{"compound": "SrV₁₃O₁₈", "space_group": "P1", "method": "r2SCAN+U", "net magnetic moment [μB/atom]": 0.00}